Calculated properties

Formula  Space group  System  Functional  Remark  Result
tetragonal La₄CoTe₂(100) slab  I4/mmm  4.8 Å slab  r2SCAN  -  work function φ 2.80 eV
monoclinic Sc₃Ag₂Ga₄  C2/m  -  r2SCAN  -  single-crystal elastic constant C46 -2.9 GPa
Li6Mg6GaAlP8  I-4m2  -  r2SCANh  -  calculated band-gap energy 1.99 eV
orthorhombic Ti₂NbTl  Cmcm  -  r2SCAN  -  formation energy from the elements -0.05 eV per atom
triclinic C₁₄H₁₃N₅O₅  P1̄  Cl atom occupying an O lattice site, 2i Wyckoff site with reduced coordinates (0.38, 0.73, 0.93)  r2SCAN+rVV10 with HSE06 band edges  -  zero-phonon line (ZPL) for electron capture at q = +1 1.68 eV; d_FC (electron capture, initial charge state +1) 0.42 eV; mean phonon energy of the q → q − 1 electron-capture transition with q = +1 110 meV; classical CC-diagram barrier to nonradiative electron trapping by a defect of charge +1 0.95 eV; E_em (radiative e⁻ capture, initial charge +1) 1.26 eV; luminescence band width at room temperature for capture of an electron by the defect with charge +1 0.51 eV
β-Al₀.₂₅In₀.₂₅Ga₁.₅O₃/β-Al₀.₅In₀.₂₅Ga₁.₂₅O₃ heterojunction, (2̄01) orientation, at the in-plane lattice constant of β-Al₀.₅In₀.₂₅Ga₁.₂₅O₃  -  -  a dielectric-dependent hybrid+SOC  -  conduction-band offset (β-Al₀.₅In₀.₂₅Ga₁.₂₅O₃ minus β-Al₀.₂₅In₀.₂₅Ga₁.₅O₃) 0.170 eV; calculated band gap of β-Al₀.₂₅In₀.₂₅Ga₁.₅O₃ 5.004 eV; calculated band gap of β-Al₀.₅In₀.₂₅Ga₁.₂₅O₃ 5.127 eV
orthorhombic ordered MgGe₀.₅Si₀.₅N₂  Pmn2₁  Si vacancy, growth conditions most conducive to defect formation  r2SCAN with HSE06 band edges  further charges may be stable  formation energy at the VBM for charge state +4 3.71 eV; formation energy at the VBM for charge state +3 3.75 eV; formation energy at the VBM for charge state +2 4.08 eV; formation energy at the VBM for charge state +1 5.27 eV; formation energy at the VBM for charge state 0 7.11 eV; formation energy at the VBM for charge state -1 9.42 eV
C12H24MnN6O8  P-1  -  r2SCAN+rVV10  -  m_e* (DOS) 5.5 m_0; effective density of states in the conduction band at room temperature 3.3e+20 per cm³; gap to the next-higher conduction band in the same spin channel 0.13 eV; energy separation to the opposite-spin conduction band minimum 0.04 eV; hole effective mass m_p* 4.4 m_0; density of states effective mass of holes 4.3 m_0
C15 SrIr₂  -  -  r2SCAN  -  Im ε_inter at ħω = 0.5 eV 50; Im ε_inter at ħω = 0.75 eV 45; Im ε_inter at ħω = 1 eV 37; Im ε_inter at ħω = 1.25 eV 59; Im ε_inter at ħω = 1.5 eV 64; Im ε_inter at ħω = 2 eV 35
8H-Ba₂CrTaO₆  -  at 600 kelvin  r2SCAN+U  -  3rd-order/2nd-order force ratio in percent for thermal displacements with classical statistics 19; % of heat-carrying phonon scattering from 4ph processes 8; off-diagonal contribution to lattice thermal conductivity in percent 21
rhombohedral Zr₂Mo₃Ir  R3̄m  shear strain of +1.5% between the [112̄0] and [11̄00] directions  PBEsol  -  electronic density of states near the Fermi level (within about 0.2 eV) 0.763 states/eV per atom; energy difference ΔE with respect to the unstrained lattice 0.855 meV atom⁻¹; stress in shear 1.033 GPa
monoclinic Y₂Te  C2/m  -  r2SCAN+rVV10  -  rigidity modulus 31.9 GPa; Young's modulus E 80.8 GPa; Poisson's coefficient ν 0.27; theoretical density 5.80 g cm⁻³; hydrostatic bulk modulus 57.4 GPa; universal anisotropy 1.2